| Compound | Symmetry | Case | Theory | Remark | Result |
|---|---|---|---|---|---|
| MoV6 | R-3, no. 148 | +3% (0001) biaxial strain | r²SCAN | - | lattice constant a 11.53 Å; lattice constant c 2.515 Å; density 6.913 g/cm³; mean distance to the nearest neighbour 2.515 Å; shortest distance from V to its first shell of neighbours 2.515 Å; longest distance from V to its first shell of neighbours 3.062 Å |
| Ga8Co5 | P4/mmm, no. 123 | - | r²SCAN | - | theoretical band gap 0.00 eV |
| La3CoSi3 | P-1 | - | HSE | - | theoretical band gap 0.00 eV |
| SnGaF4 | C2/m, no. 12 | - | r²SCAN | - | theoretical least direct gap slope with log volume 1.05 eV; hydrostatic bulk modulus 23.1 GPa |
| Ir2LaGeP | P4/nmm, no. 129 | (100) surface plane, 4.1 Å thin film | HISS+SOC | doubtful | density of states within about 0.2 eV of the Fermi level 0.527 states/eV per atom |
| NaEuPt2P2 | P63/mmc | - | r²SCAN | - | site moments (Eu) 6.66 μB |
| La6Sb3Se2S | C2/m | - | r2SCAN+rVV10 | - | interband ε2 (0.5 eV) 20; interband ε2 (0.75 eV) 5.6; interband ε2 (1 eV) 2.5; interband ε2 (1.25 eV) 1.4; interband ε2 (1.5 eV) 1.7; interband ε2 (2 eV) 5.2 |
| Sr2AlO4 | I4/mmm | - | r²SCAN | - | net magnetic moment 0.14 μB/atom |
| Sc2Se3 | Immm, no. 71 | - | PET-OMAD-S (machine-learned potential) | without LO-TO splitting | highest zone-center phonon frequency 273 cm-1 |
| Al2BiBO6 | C2/c, no. 15 | - | r²SCAN | - | hole mass (at 8° from the normal to the ab plane) 1.6 m_e; hole mass (along b) 1.9 m_e; hole mass (at 8° from a) 8.1 m_e |
| Rb2TeO2F4 | I4/m, no. 87 | - | r²SCAN | - | theoretical band gap 4.10 eV |
| alpha-Al2O3 | - | defect pair of a magnesium dopant on an aluminum site and a lanthanum dopant on an aluminum site | PBE0 | - | transition level above valence band (0/-1) 1.87 eV |